formula	symmetry	case	method	remark	result
MoO3	R3c	at 300 K	r2SCAN	-	κL along a in a single 100 nm grain 4.7 W m-1 K-1; intragranular κ_lat along the b axis (grain size 100 nm) 4.7 W m-1 K-1; intragrain lattice thermal conductivity along c for a grain size of 100 nm 4.5 W m-1 K-1
cubic Al20V2Pr	Fd-3m	neutral vacancy on the Pr sublattice (v_Pr), praseodymium-rich environment	r2SCAN	-	unrelaxed E_form 2.82 eV; ΔM_tot (excluding 4f moments) 0.0 Bohr magnetons
hexagonal MnEuOS	P63mc	-	r2SCAN	-	me* (∥ ab) 2.1 m₀; electron effective mass along [001] 1.1 m₀
tetragonal BiSnIn14	P4/mmm	-	r2SCAN	-	interband part of Im ε(ω) at a photon energy of 0.5 eV 217; interband part of Im ε(ω) at a photon energy of 0.75 eV 91; interband part of Im ε(ω) at a photon energy of 1 eV 51; interband part of Im ε(ω) at a photon energy of 1.25 eV 37; interband part of Im ε(ω) at a photon energy of 1.5 eV 32; interband part of Im ε(ω) at a photon energy of 2 eV 18
monoclinic In2ZnTe2Se2	C2	-	r2SCAN+SOC	-	spin splitting of the valence band 0.00 meV; linear-in-k valence-band spin-splitting parameter 0.27 eV Å; CB spin splitting 0.00 meV; k-linear conduction-band spin-splitting coefficient 0.24 eV Å
a-SiBON (40.6 at.% Si, 2.1 at.% B, 2.9 at.% O and 54.4 at.% N)	-	-	r2SCAN+rVV10	a learned potential made the glass; this method failed its lab check; its conductivities tend to be low	diffuson thermal conductivity (Allen-Feldman) at 300 K 1.45 W m-1 K-1; heat diffusivity at 300 K 0.707 mm²/s
Fe2TaTe3	P21/m	-	r2SCAN+rVV10	-	Fermi-level density of states g(EF) in the presence of SOC 0.21 per eV per atom
cubic Nb3As	Pm-3n	-	r2SCAN	-	total magnetic moment per atom 0.00 μB/atom
tetragonal ordered CaS0.2Te0.8	I-4m2	-	r2SCAN	-	mean atomic volume 38.6 Å3/atom
monoclinic C11H14Cl3NO3	P21	-	r2SCAN+rVV10	-	mean atomic volume 10.9 Å3/atom
triclinic C18H17FO4	P-1	-	r2SCAN+rVV10	-	energy above hull (E_hull) 249 meV per atom; energy of cohesion 5.00 eV atom⁻¹; ρ 1.51 g/cc
cubic Rh(100) on a tetragonal SrMoO4(001) substrate	-	-	r2SCAN+rVV10	-	shortest nearest-neighbor distance across the interface 2.03 Å; dipole potential step across the interface 0.899 eV
rhombohedral Al15Mg2Sr2	R-3m	-	r2SCAN	-	Mg quadrupolar coupling constant CQ (absolute value) 0.779 MHz; highest NQR transition frequency for Mg 0.234 MHz
monoclinic Fe2Y2Si2B	C2/m	-	r2SCAN	-	total magnetic moment per atom 0.00 μB/atom
KLiMn2Si4O12	C2/m	-	r2SCAN+U	-	pressure coefficient of the band gap dE_g/dP -16.2 meV/GPa; calculated band gap volume deformation potential 0.94 eV; calculated derivative of the smallest direct gap with respect to ln V 1.04 eV; d ln μ/d ln V of the magnetic moment μ 0.07; bulk modulus 57.8 GPa
tetragonal Au2Sr4BaO8	I4/mmm	F replacing O (F_O), under the most favorable growth conditions for the defect	r2SCAN with HSE06 band edges	-	formation energy (EF = Eg/2) 1.36 eV